Calculated properties

CuAu-I ordered InGaAs2 (P-4m2), defect pair of an In vacancy and a S atom occupying an As lattice site, compositionally ordered alloy
functional: hybrid DFT (HSE06)
total magnetic moment in charge state -1: 1 Bohr magnetons
total magnetic moment in charge state -2: 0 Bohr magnetons

HfZrO4 (Pc), La on Zr's site next to Mg on Hf's site, an ordered alloy
functional: hybrid DFT (HSE06)
remark: the host may rearrange around La_Zr–Mg_Hf(-1)
total magnetic moment in charge state -1: 0 Bohr magnetons

m-ZrO2, Y atom occupying a Zr lattice site
functional: hybrid DFT (HSE06)
remark: the host may rearrange around Y_Zr(+1)
total magnetic moment in charge state +1: 2 Bohr magnetons

bixbyite In2O3 (Ia-3), defect pair of an O vacancy and a Ga atom occupying an In lattice site
functional: hybrid DFT (HSE06)
total magnetic moment in charge state +2: 0 Bohr magnetons

alpha-GaN, defect pair of a P atom occupying a N lattice site and a Li atom occupying a Ga lattice site
functional: hybrid DFT (HSE06)
remark: Li_Ga–P_N(+2) can rearrange into a lower defect; Li_Ga–P_N can rearrange into a lower defect
total magnetic moment in charge state +2: 0 Bohr magnetons